formula  space group  functional  result
Hf-Rh-Zn compound HfRh₃Zn₂  P-3m1  r2SCAN  PDOS(EF) of hafnium 5d orbitals per eV per atom of Hf 0.22; PDOS(EF) of rhodium 4d orbitals per eV per atom of Rh 0.31; PDOS(EF) of zinc 3d orbitals per eV per atom of Zn 0.008
Pd2HfGa  Pmmn  r2SCAN  PDOS(EF) of palladium 4d orbitals per eV per atom of Pd 0.39; PDOS(EF) of hafnium 5d orbitals per eV per atom of Hf 0.76; PDOS(EF) of gallium 4s orbitals per eV per atom of Ga 0.039; PDOS(EF) of gallium 4p orbitals per eV per atom of Ga 0.58
Mg-Pt-Al compound MgPtAl₃  P2₁/m  r2SCAN  PDOS(EF) of platinum 5d orbitals per eV per atom of Pt 0.18; PDOS(EF) of aluminum 3p orbitals per eV per atom of Al 0.37
W-Pd-Pt compound W₂PdPt₃  Pmm2  r2SCAN  PDOS(EF) of tungsten 5d orbitals per eV per atom of W 0.85; PDOS(EF) of palladium 4d orbitals per eV per atom of Pd 0.27; PDOS(EF) of platinum 5d orbitals per eV per atom of Pt 0.31
SrGaGe₃ (strontium gallium germanide)  P2₁/m  r2SCAN  PDOS(EF) of strontium 4d orbitals per eV per atom of Sr 0.30; PDOS(EF) of gallium 4s orbitals per eV per atom of Ga 0.064; PDOS(EF) of gallium 4p orbitals per eV per atom of Ga 0.10; PDOS(EF) of germanium 4s orbitals per eV per atom of Ge 0.047; PDOS(EF) of germanium 4p orbitals per eV per atom of Ge 0.29
K3MnPu2Se6  C2/m  r2SCAN+rVV10  PDOS(EF) of manganese 3d orbitals per eV per atom of Mn 0.039; PDOS(EF) of plutonium 6d orbitals per eV per atom of Pu 0.048; PDOS(EF) of plutonium 5f orbitals per eV per atom of Pu 1.38; PDOS(EF) of selenium 4p orbitals per eV per atom of Se 0.081
Co-Ni compound Co₂Ni₇  P-31m  r2SCAN  PDOS(EF) of cobalt 3d orbitals per eV per atom of Co 0.99; PDOS(EF) of nickel 3d orbitals per eV per atom of Ni 0.85
B2 GaNi  -  r2SCAN  PDOS(EF) of nickel 3d orbitals per eV per atom of Ni 0.48; PDOS(EF) of gallium 4s orbitals per eV per atom of Ga 0.045; PDOS(EF) of gallium 4p orbitals per eV per atom of Ga 0.22
La-Ni-In compound La₃NiIn  C2/m  r2SCAN  PDOS(EF) of lanthanum 5d orbitals per eV per atom of La 0.76; PDOS(EF) of lanthanum 4f orbitals per eV per atom of La 0.085; PDOS(EF) of nickel 3d orbitals per eV per atom of Ni 0.21; PDOS(EF) of indium 5s orbitals per eV per atom of In 0.036; PDOS(EF) of indium 5p orbitals per eV per atom of In 0.40
Ca-Ti-Al compound CaTi₂Al₂₀  Fd-3m  r2SCAN  PDOS(EF) of calcium 3d orbitals per eV per atom of Ca 0.17; PDOS(EF) of titanium 3d orbitals per eV per atom of Ti 0.56; PDOS(EF) of aluminum 3p orbitals per eV per atom of Al 0.20
Pt-Zn-Al compound Pt₆ZnAl  P4/mmm  r2SCAN  PDOS(EF) of platinum 5d orbitals per eV per atom of Pt 0.81; PDOS(EF) of zinc 3d orbitals per eV per atom of Zn 0.013; PDOS(EF) of aluminum 3p orbitals per eV per atom of Al 0.10
Pd-Cu-Ag compound PdCuAg₂  Pmma  r2SCAN  PDOS(EF) of palladium 4d orbitals per eV per atom of Pd 0.22; PDOS(EF) of copper 3d orbitals per eV per atom of Cu 0.13; PDOS(EF) of silver 4d orbitals per eV per atom of Ag 0.036
La-Sc-Ru compound LaSc₂Ru  P4/mmm  r2SCAN  PDOS(EF) of lanthanum 5d orbitals per eV per atom of La 1.51; PDOS(EF) of lanthanum 4f orbitals per eV per atom of La 0.17; PDOS(EF) of scandium 3d orbitals per eV per atom of Sc 0.47; PDOS(EF) of ruthenium 4d orbitals per eV per atom of Ru 0.18
Mn₃Rh₄Ge (manganese rhodium germanide)  I4/mmm  r2SCAN  PDOS(EF) of manganese 3d orbitals per eV per atom of Mn 0.50; PDOS(EF) of rhodium 4d orbitals per eV per atom of Rh 0.53; PDOS(EF) of germanium 4s orbitals per eV per atom of Ge 0.024; PDOS(EF) of germanium 4p orbitals per eV per atom of Ge 0.12
SrAu4ZnIn  I-4m2  r2SCAN  PDOS(EF) of strontium 4d orbitals per eV per atom of Sr 0.50; PDOS(EF) of gold 5d orbitals per eV per atom of Au 0.069; PDOS(EF) of zinc 3d orbitals per eV per atom of Zn 0.007; PDOS(EF) of indium 5s orbitals per eV per atom of In 0.11; PDOS(EF) of indium 5p orbitals per eV per atom of In 0.45
Zr-Zn compound ZrZn₂  P6₃/mmc  r2SCAN  PDOS(EF) of zirconium 4d orbitals per eV per atom of Zr 0.56; PDOS(EF) of zinc 3d orbitals per eV per atom of Zn 0.010